DFT results

Calculations on GeMo2N4 (Aea2, #41) with DFT (r2SCAN) yield a unit cell volume of 1285 Å³ and a number of atoms in the cell of 112.
Calculations on LuGe2 (Cmmm) with DFT (r2SCAN) yield a unit cell volume (Z = 4) of 242.3 Å³.
Calculations on SnGe9 (I-4, #82) with DFT (r2SCAN) yield a volume of the unit cell of 478.8 Å³ and a number of formula units Z of 2.
With DFT (r2SCAN), we obtain for Nb2Te3 (P2_1/m, #11) a unit cell volume of 252.7 Å³, a number of atoms in the cell of 10 and a volume per atom of 25.27 Å³.